Ca2Ta2O6F [Fd-3m] was studied in DFT (r2SCAN), where its interband contribution to ε_2 at 0.5 eV equals 8.4, its interband contribution to ε_2 at 0.75 eV equals 5.4, its interband contribution to ε_2 at 1 eV equals 0.38, its interband contribution to ε_2 at 1.25 eV equals 0.14, its interband contribution to ε_2 at 1.5 eV equals 0.16 and its interband contribution to ε_2 at 2 eV equals 0.23.

Within DFT (r2SCAN), Y8Pd24Al [Pm-3m] is found to have an interband contribution to ε_2 at 3 eV of 18 and an interband contribution to ε_2 at 5 eV of 7.6.

AlGaZr4 [P4/mcc] was studied in DFT (r2SCAN), where its interband contribution to ε_2 at 3 eV equals 10 and its interband contribution to ε_2 at 5 eV equals 8.3.

RuCuZn4 [Cmmm] was studied in DFT (r2SCAN), where its interband contribution to ε_2 at 3 eV equals 11 and its interband contribution to ε_2 at 5 eV equals 6.3.

Within DFT (r2SCAN), Pd2AlSn4 [R-3m] is found to have an interband contribution to ε_2 at 3 eV of 12 and an interband contribution to ε_2 at 5 eV of 5.9.

SnGaAu [P-1] was studied in DFT (r2SCAN), where its interband contribution to ε_2 at 3 eV equals 16 and its interband contribution to ε_2 at 5 eV equals 4.1.

Within DFT (r2SCAN), AlNi3La2Si4 [P-4m2] is found to have an interband contribution to ε_2 at 0.5 eV of 44, an interband contribution to ε_2 at 0.75 eV of 26, an interband contribution to ε_2 at 1 eV of 22, an interband contribution to ε_2 at 1.25 eV of 18, an interband contribution to ε_2 at 1.5 eV of 18 and an interband contribution to ε_2 at 2 eV of 16.

Rh2Mg3Ca2 [C2/m] was studied in DFT (r2SCAN), where its interband contribution to ε_2 at 3 eV equals 7.8 and its interband contribution to ε_2 at 5 eV equals 3.1.